Computed values

| crystal | space group | system | theory | remark | result |
|---|---|---|---|---|---|
| melt-quenched amorphous IGTO (Sn:In:Ga = 62:21:17) | - | - | r²SCAN+rVV10 | a learned potential made the glass | density 6.524 g/cm³; Young's modulus 136.108 GPa; mean coordination of the cations 5.676; mean bond length 2.064 Å; formation energy -1.802 eV/atom |
| Sc5Se7 | C2/m | - | DFT-r2SCAN | - | elastic constant (C46) 3.4 GPa |
| ErLiCs₂Br₆ | R-3m | - | r²SCAN+rVV10 | - | hole mass (in the ab plane) 2.1 m_e; hole mass (along c) 5.3 m_e |
| BaPt2Si2 | C2/m | - | DFT-r2SCAN | - | reflectance (450 nm) 39 %; reflectance (550 nm) 43 %; reflectance (633 nm) 44 %; reflectance (650 nm) 45 % |
| CrLi₂O₄ | R-3 | p-type conduction | HSE06 with spin–orbit coupling | The holes are so heavy that they may hop rather than move in bands, which the calculation assumes | Seebeck coefficient at 600 K (doping 1e+18 per cm³) 820 μV/K; Seebeck coefficient at 600 K (doping 1e+19 per cm³) 621 μV/K; Seebeck coefficient at 600 K (doping 1e+20 per cm³) 423 μV/K; Seebeck coefficient at 600 K (doping 1e+21 per cm³) 225 μV/K |
| ZnS2O7 | P-1 | - | DFT-r2SCAN | - | percent change of axes for 1 percent of volume (a) 0.25; percent change of axes for 1 percent of volume (b) 0.06; percent change of axes for 1 percent of volume (c) 0.44 |
| Al₆NiBa | P4/mmm | - | DFT-r2SCAN | - | interband ε2 (3 eV) 22; interband ε2 (5 eV) 5.7 |
| MgCsAsCl₆ | P312 | - | r²SCAN+rVV10 | - | electron density of states mass 3.4 m_e; effective density of conduction states at 300 K 1.6e+20 per cm³; distance to the next conduction band 0.16 eV; hole mass 19 m_e; hole density of states mass 23 m_e; effective density of valence states at 300 K 2.8e+21 per cm³ |
| PdMnP | P4/nmm | - | DFT-r2SCAN | - | net moment 0.68 μB/atom |
| Ga₂CaB₂O₇ | R32 | - | DFT-r2SCAN | - | calculated band gap 4.57 eV |
| Co₉ZrY₂ | R-3m | - | DFT-r2SCAN | - | field gradient Vzz (Y) -1.43 ×10²¹ V/m²; field gradient's asymmetry (Y) 0.00; field gradient Vzz (Zr) 8.38 ×10²¹ V/m²; field gradient's asymmetry (Zr) 0.00; quadrupole coupling size (Zr) 35.6 MHz; highest NQR line (Zr) 10.7 MHz |
| TiFr₂Te₃O₁₂ | R-3m | - | DFT-r2SCAN | - | mean Bader basin volume (Fr) 35.9 Å³; mean Bader basin volume (Ti) 6.8 Å³; mean Bader basin volume (Te) 8.4 Å³; mean Bader basin volume (O) 13.6 Å³ |
| UMnO₄ | Cmmm | - | r²SCAN+U | - | energy of formation -2.85 eV/atom |
| rhombohedral RbDyO₂(10-14)/cubic CdSe(110) interface | - | - | r²SCAN+rVV10 | - | work of separation 0.54 J/m²; shortest distance across 2.19 Å; interface dipole -2.34 eV |
| Ba3As2O8 | R-3m | P substituting for O (2-fold site), 1 in 16 | DFT-PBEsol | - | net spin moment of the cell 1.001 μB |
| Al₄Li₃Sr₂Si | P-4m2 | - | MACE-MPA-0 (machine-learned potential) | - | energy of formation -0.14 eV/atom |
| Mo₅B₃ | I4/mcm | - | DFT-r2SCAN | - | rms displacement along one axis at 0 K (Mo) 0.031 Å; rms displacement along one axis at 0 K (B) 0.057 Å |
| Hg₂SiTe₄ | I-42m | - | DFT (LDA) | - | elastic constant C13 26.58 GPa; elastic constant C33 37.87 GPa; elastic constant C44 21.59 GPa; Poisson's ratio (Hill average) 0.305; longitudinal speed of sound in a polycrystal 2.657 km/s; transverse speed of sound in a polycrystal 1.408 km/s |
| AuCu3-type In₃Sc | - | - | DFT-r2SCAN | - | strongest Raman line efficiency 0 ×10⁻⁹ per cm per sr; total Raman efficiency 0 ×10⁻⁹ per cm per sr |
| LaAl2C2 | P-3m1 | - | DFT-PBEsol | - | lowest optical phonon at the zone centre (negative if imaginary) 177.8 cm⁻¹; resistivity from phonons at 300 K (in the basal plane) 12.41 μΩ cm; resistivity from phonons at 300 K (along c) 146.3 μΩ cm; electron-phonon coupling constant λ 0.322; electrons' mean free path at 300 K 9.386 nm |
| PdAg | P4/nmm | 4 + 4 superlattice | SG4 | - | density of states within about 0.4 eV of the Fermi level 0.892 states/eV per atom |
| CuLaS₂ | P2₁/c | La_{Cu} defect, in the growth that favours it most | r²SCAN with HSE06 band edges | - | formation energy with Fermi level at valence band top (charge +2) 1.31 eV |
| SrMg₂SbAs | P-3m1 | statistically disordered mixed crystal | r²SCAN+rVV10 | - | mixing energy 18.6 meV/atom; interaction parameter 0.186 eV per shared site; density 4.04 g/cm³; volume above Vegard's law 0.2 % |
| Pm-3m TiRu(111) on P21/m PbTi3O7(001) | - | - | r²SCAN+rVV10 | this method failed a lab check: work of separation | work of separation 2.64 J/m² |
| Fe₆MnGe₆ | Immm | - | DFT-r2SCAN | - | nearest neighbours (Fe–Ge) 2.47 Å; nearest neighbours (Ge–Ge) 2.59 Å; nearest neighbours (Mn–Ge) 2.76 Å |
| ZnFeO₅P | Cc | - | r²SCAN+U | - | density 4.17 g/cm³ |
| Mn₃Mg₂O₈ | P6₃mc | - | r²SCAN+U | - | electron density of states mass 1.9 m_e; effective density of conduction states at 300 K 6.4e+19 per cm³; distance to the next conduction band of its spin 0.06 eV; distance to the conduction bottom of the other spin 0.63 eV; hole mass 5.1 m_e; hole density of states mass 4.4 m_e |
| ZnCd₄Te₅ | R3m | - | r²SCAN+rVV10 | - | energy of formation -0.51 eV/atom |
| Y3Si5 on Si(110) | - | - | r²SCAN with HSE06 band edges | this method failed its lab check | electron barrier 0.42 eV; hole barrier 0.70 eV |
| Fr₂LiCmI₆ | Fm-3m | - | r²SCAN+rVV10 | - | volume 43.0 Å³/atom |
| PuLiF₄ | I4₁/a | - | DFT-r2SCAN | - | sizes of spin moments (with spin-orbit coupling, Pu) 4.28 μB |
| Be₇Rh₂ | Cmcm | - | DFT-r2SCAN | - | electrons outside the atoms per formula unit 3.98 |